Compound; Space group; Case; Functional; Remark; Formation energy E_f [eV]
AgZnGaSe3; I-42d, No. 122; neutral V_Zn center, Zn-rich; r2SCAN; -; 2.84
Cs3PS3; R3m, No. 160; neutral P_S center, 28-atom cell, from the pure elements; HSE06; -; 2.24
Ag3AsSe4; Pmn2_1, No. 31; neutral V_Ag center, Ag-rich; r2SCAN+rVV10; -; 0.51
Ti3NbRu4; P4/mmm; neutral Ti vacancy (site 1 of 2), 32-atom cell, from the pure elements; PBEsol; doubtful; 3.21